Q: What does optB86b-vdW give for rock-salt VO (Fm-3m)?
A: The cell volume is 71.84 Å³, the number of atoms in the cell is 8 and the volume per atom is 8.980 Å³.

Q: What does DFT (r2SCAN) give for MgP2 (Pna21)?
A: The cell volume (Z = 4) is 276.4 Å³ and the volume per atom is 23.03 Å³.

Task: estimate the DFT (r2SCAN) result for SrSn4SeS4 (Imm2).
Answer: cell volume (20 atoms) 517.3 Å³

Q: What does DFT (r2SCAN) give for Li4Pr3Ge4 (Immm)?
A: The cell volume is 455.2 Å³ and the number of atoms in the cell is 22.

Q: What does DFT-PBEsol give for IrAl5 (Pmmm)?
A: The cell volume is 89.70 Å³, the number of formula units Z is 1 and the volume per atom is 14.95 Å³.

Task: estimate the DFT (r2SCAN) result for thortveitite-type Sc2Ge2O7 (C2/m).
Answer: cell volume 274.3 Å³ and number of atoms in the cell 22

Task: estimate the DFT (r2SCAN) result for PbBiO2I (I4mm).
Answer: cell volume (10 atoms) 226.8 Å³

Q: What does DFT (r2SCAN) give for RuCo2NiRh2Al6 (Pmm2)?
A: The cell volume (12 atoms) is 148.7 Å³ and the volume per atom is 12.39 Å³.

Q: What does DFT-PBEsol give for Ti2MnVPt4 (Cmmm) (remark: doubtful)?
A: The cell volume (Z = 2) is 229.2 Å³.

Task: estimate the DFT-PBE result for TaWMo (Fmm2).
Answer: cell volume 199.4 Å³ and number of atoms in the cell 12

Q: What does DFT (r2SCAN) give for LaIrGe2Si (I4mm)?
A: The cell volume is 193.5 Å³, the number of atoms in the cell is 10 and the volume per atom is 19.35 Å³.

Task: estimate the rev-vdW-DF2 result for TaWS4 (P-6m2).
Answer: cell volume (6 atoms) 111.7 Å³

Q: What does DFT (r2SCAN) give for TlMn2F6 (Fm-3m)?
A: The cell volume (36 atoms) is 529.9 Å³.

Q: What does DFT (r2SCAN) give for CaGaSn (P63/mmc)?
A: The cell volume (12 atoms) is 306.8 Å³.

Task: estimate the DFT-PBEsol result for TiMoRu3Co3 (P4mm).
Answer: cell volume (8 atoms) 99.72 Å³

Task: estimate the DFT (r2SCAN) result for ScOF (Fddd).
Answer: cell volume 556.8 Å³ and number of formula units Z 16

Task: estimate the DFT (r2SCAN) result for La17Sn6MoO36 (P1).
Answer: cell volume 1032 Å³, number of atoms in the cell 60 and volume per atom 17.20 Å³

Task: estimate the DFT-PBEsol result for BaCuF2Cl2 (R-3m).
Answer: cell volume (hexagonal axes) 408.5 Å³, number of atoms in the cell 18 and volume per atom 22.69 Å³

Q: What does rev-vdW-DF2 give for Pb2Bi2Se5 (P-3m1)?
A: The cell volume is 515.3 Å³, the number of atoms in the cell is 18 and the volume per atom is 28.63 Å³.

Task: estimate the SevenNet-0+D3(BJ) (machine-learned potential) result for ferroelectric LiNbO3 (R3c).
Answer: cell volume (hexagonal axes) 322.8 Å³, number of formula units Z 6 and volume per atom 10.76 Å³

Q: What does PET-OMAD-S (machine-learned potential) give for GeSi4C5 (R3m)?
A: The cell volume (hexagonal axes) is 319.6 Å³ and the number of formula units Z is 3.

Task: estimate the PET-OMat-S (machine-learned potential) result for FeIn2Se4 (I-42m).
Answer: cell volume 399.6 Å³, number of atoms in the cell 14 and volume per atom 28.55 Å³

Task: estimate the DFT-PBE result for C15 Mg2La (Fd-3m).
Answer: cell volume 676.5 Å³ and number of atoms in the cell 24

Q: What does rMS-RPBEl give for WMoGe4 (P4/mmm)?
A: The cell volume is 90.07 Å³, the number of formula units Z is 1 and the volume per atom is 15.01 Å³.